{"formula": "hexagonal NbN(10-10)/palmierite-type Ba3V2O8(0001) stack, coincidence cell 2", "xc": "r2SCAN+rVV10", "minimum distance across the interface d_min [Å]": 3.14, "interface dipole (ID) [eV]": 0.970}
{"formula": "TiCoIr2", "sg": "P4/mmm, tetragonal", "case": "193Ir Mössbauer spectroscopy", "xc": "r²SCAN", "Ir isomer shift δ (vs. Ir metal) [mm/s]": 1.09}
{"formula": "ZnPtSbO6", "sg": "P-31c, trigonal", "case": "(10-12) face, outermost layer 2 O, subsurface 2 O and PtSb", "xc": "r²SCAN", "workfunction [eV]": 6.88}
{"formula": "TiAuGaAl", "sg": "Pmmm, orthorhombic", "xc": "r²SCAN", "imaginary part of the interband dielectric function at 3 eV": 13, "imaginary part of the interband dielectric function at 5 eV": 12}
{"formula": "Ti2NbAs2", "sg": "P4/mbm", "xc": "r²SCAN", "second-order elastic constant C11 [GPa]": 215, "second-order elastic constant C12 [GPa]": 157, "second-order elastic constant C13 [GPa]": 104, "second-order elastic constant C33 [GPa]": 225, "second-order elastic constant C44 [GPa]": 85.6, "second-order elastic constant C66 [GPa]": 90.4}
{"formula": "titanium(IV) pyrophosphate", "sg": "P2_1/c, monoclinic", "xc": "r²SCAN", "distance to the convex hull [meV per atom]": 0.0, "cohesive energy per atom [eV atom⁻¹]": 5.82, "ρ_calc [g/cm3]": 2.76, "experiment": "TiP2O7 (cubic, Pa-3): density 3.106 g/cm³ (x-ray data)"}
{"formula": "C8H8FNO", "sg": "Cc, monoclinic", "xc": "r2SCAN+rVV10", "Vzz at the O nucleus [×10²¹ V/m²]": -15.0, "quadrupole asymmetry parameter for oxygen": 0.33, "magnitude of the O quadrupole coupling constant [MHz]": 9.30, "highest NQR transition frequency for O [MHz]": 2.73, "Vzz at the N nucleus [×10²¹ V/m²]": -6.11, "quadrupole asymmetry parameter for nitrogen": 0.54}
{"formula": "CaAl2Si3O10", "sg": "Cc, monoclinic", "xc": "r²SCAN", "per-atom electron population of the occupied Al(3p) states": 0.7, "aluminum 3p band centre (filled states only, valence band top at zero) [eV]": -3.63, "per-atom electron population of the occupied Si(3p) states": 0.9, "silicon 3p band centre (filled states only, valence band top at zero) [eV]": -4.30, "per-atom electron population of the occupied O(2p) states": 5.2, "oxygen 2p band centre (filled states only, valence band top at zero) [eV]": -2.61}
{"formula": "CaZn3O4", "sg": "Cm, monoclinic", "case": "missing zinc atom, Wyckoff position 2a (0.24, 0, 0.89)", "xc": "r2SCAN with HSE06 band edges", "remark": "further charges may be stable", "unpaired electron number in the q = +3 state": 1, "unpaired electron number in the q = +2 state": 0.00, "unpaired electron number in the q = 0 state": 0.00, "unpaired electron number in the q = -1 state": 1, "unpaired electron number in the q = -2 state": 0.00}
{"formula": "CsNaTe", "sg": "P-6m2, hexagonal", "xc": "GGA-PBEsol", "formation enthalpy [eV atom⁻¹]": -0.94}
{"formula": "GeC6As2H18Cl4", "sg": "P2_1/c, monoclinic", "xc": "r2SCAN+rVV10", "formation enthalpy [eV atom⁻¹]": -0.33}
{"formula": "Mn2O3F", "sg": "Cmcm, orthorhombic", "xc": "r2SCAN+U", "electron density-of-states effective mass [m_e]": 0.48, "effective density of states in the conduction band at 300 K [cm^-3]": 8.3e+18, "E(next same-spin CB) − E(lowest CB) [eV]": 1.00, "spin splitting between the conduction band edges [eV]": 1.88, "hole effective mass mp* [m_e]": 2.5, "valence band DOS mass [m_e]": 5.2}